Rb4LaU3Te8 (R-3m); r2SCAN+rVV10; modulus of the U atomic spin moment with SO coupling: 2.66 μB; net spin magnetic moment including spin–orbit interaction: 8.68 μB per formula unit
TlFe2S2 (Cmcm, No. 63); r²SCAN; modulus of the Fe atomic spin moment with SO coupling: 2.93 μB
Ca2FeTaO6 (P2_1/m, No. 11); r2SCAN+U; modulus of the Fe atomic spin moment with SO coupling: 3.97 μB
MnAu3Zn2 (P4/mmm, No. 123); r²SCAN; modulus of the Mn atomic spin moment with SO coupling: 4.17 μB; net spin magnetic moment including spin–orbit interaction: 4.24 μB per formula unit
FeNi4Pt3 (Immm); r²SCAN; modulus of the Fe atomic spin moment with SO coupling: 3.38 μB; modulus of the Ni atomic spin moment with SO coupling: 0.86 μB; modulus of the Pt atomic spin moment with SO coupling: 0.39 μB; net spin magnetic moment including spin–orbit interaction: 7.55 μB per formula unit
Fr2LiYbI6 (Fm-3m, No. 225); r2SCAN+rVV10; modulus of the Yb atomic spin moment with SO coupling: 0.55 μB; net spin magnetic moment including spin–orbit interaction: 0.72 μB per formula unit
MnUTe3 (Cmcm, No. 63); r2SCAN+rVV10; modulus of the Mn atomic spin moment with SO coupling: 4.28 μB; modulus of the U atomic spin moment with SO coupling: 2.37 μB; net spin magnetic moment including spin–orbit interaction: 6.93 μB per formula unit
Y2CoNiSn4 (Pm); r²SCAN; modulus of the Co atomic spin moment with SO coupling: 1.20 μB
Fr2MnI6 (Fm-3m, No. 225); r2SCAN+U+rVV10; modulus of the Mn atomic spin moment with SO coupling: 4.20 μB; net spin magnetic moment including spin–orbit interaction: 3.44 μB per formula unit
Rb2PbPuSe4 (P2/m, No. 10); r2SCAN+rVV10; modulus of the Pu atomic spin moment with SO coupling: 4.03 μB
Ti3PtO (I4/mcm, No. 140); r²SCAN; modulus of the Ti atomic spin moment with SO coupling: 0.21 μB; net spin magnetic moment including spin–orbit interaction: 1.00 μB per formula unit
VCrCoIr (Pmmm, No. 47); r²SCAN; modulus of the Cr atomic spin moment with SO coupling: 2.56 μB; modulus of the Co atomic spin moment with SO coupling: 1.45 μB